{"compound": "Ag2MoBr6", "space_group": "R-3", "method": "r2SCAN+rVV10", "volume of the conventional unit cell (hexagonal axes) [Å³]": 725.9, "number of formula units Z": 3, "volume per atom [Å³]": 26.89}
{"compound": "orthorhombic yttrium germanide Y3Ge7", "space_group": "Cmmm, no. 65", "method": "r2SCAN", "volume of the conventional unit cell [Å³]": 413.0, "number of formula units Z": 2, "volume per atom [Å³]": 20.65}